Calculated properties

With PET-OMAD-S (machine-learned potential), we obtain for LaY3S6 in P21/m a conventional cell volume (Z = 2) of 467.6 Å³.
Calculations on spinel GeFe2O4 with CHGNet 0.3.0 (machine-learned potential) yield a conventional cell volume of 619.2 Å³ and a number of formula units Z of 8.
Calculations on Ca2Ti6O11N2 in No. 8 with r2SCAN yield a conventional cell volume (Z = 2) of 515.8 Å³.
Calculations on Nb2RhZn in No. 47 with r2SCAN yield a conventional cell volume (4 atoms) of 62.68 Å³ and a volume per atom of 15.67 Å³.